Computed values

a SrSn2As2 (0001)/tungsten diselenide (0001) stack was studied in r2SCAN+rVV10 with HSE06 band edges (remark: this method failed a lab check: a barrier's change between two metals on one substrate), where its n-type Schottky barrier equals 0.268 eV and its p-type Schottky barrier equals 1.15 eV.
ordered MoSn1.5Ge0.5 (#42) was studied in PET-OMat-S (machine-learned potential), where its average volume per atom equals 20.1 Å^3/atom.
the cubic copper(I) iodide (110)/niobium iron antimonide (110) interface was studied in r2SCAN+rVV10 with HSE06 band edges, where its barrier height for holes going from CuI to NbFeSb equals -0.431 eV and its barrier height for electrons going from NbFeSb to CuI equals 0.869 eV.
Within r2SCAN, ThNiAs (I41md) is found to have a bare conduction-electron plasma energy Ep of 2.70 eV, a minimum unscreened ħω_p over polarizations of 2.02 eV, a lowest plasmon excitation energy of 15.19 eV, an αs (opaque sample) of 52 %, a visible light transmittance of a 10 nm film of 25 % and a spectral width of the indefinite-permittivity range of 0.00 eV.